RhTe/SiGe(110) interface
functional: r²SCAN
interface energy: -0.31 J/m²

VB2/AlN(000-1) interface
functional: r²SCAN
interface energy: 2.58 J/m²

ScIr2/6H-SiC(000-1) interface
functional: r²SCAN
interface energy: 0.90 J/m²

HfC/BP(001) interface
functional: r²SCAN
interface energy: 1.42 J/m²

Cr3Ga/CdSe(000-1) interface
functional: r²SCAN
interface energy: 1.37 J/m²

OsO2/Ge(110) interface
functional: r²SCAN
interface energy: -1.71 J/m²

Re2P/InAlAs2(001) interface
functional: r²SCAN
interface energy: 1.25 J/m²

Tm on InP(110)
functional: r²SCAN
interface energy: -3.82 J/m²

RhSi on ZnS(110)
functional: r²SCAN
interface energy: 1.61 J/m²